DFT results

Compound; Symmetry; Functional; Calculated electronic band gap [eV]
Ag2O2F3; No. 2; HSE; 0.3